First-principles data

1. VWCr3 (Cmcm): r²SCAN unit-cell volume 262.8 Å³, number of atoms in the cell 20, volume per atom 13.14 Å³
2. potassium magnesium phosphide (KMgP) (P4/nmm, tetragonal): GGA-PBE unit-cell volume (6 atoms) 152.2 Å³
3. iridium nickel silicide (IrNiSi4) (R-3m, rhombohedral): GGA-PBEsol unit-cell volume (hexagonal axes) 255.3 Å³, number of atoms in the cell 18
4. cubic cesium hexabromostannate: GGA-PBE unit-cell volume (36 atoms) 1421 Å³
5. BaCuSbTe3 (P2_1/m, monoclinic): r²SCAN+rVV10 unit-cell volume 387.5 Å³, number of formula units Z 2
6. Tl2CeScSe4 (P2/m): r²SCAN+rVV10 unit-cell volume (Z = 1) 226.6 Å³
7. cubic germanium selenide: GGA-PBEsol unit-cell volume 172.1 Å³, number of atoms in the cell 8, volume per atom 21.51 Å³
8. MgLu2GeO6 (R3, rhombohedral): GGA-PBEsol unit-cell volume (hexagonal axes, Z = 3) 333.0 Å³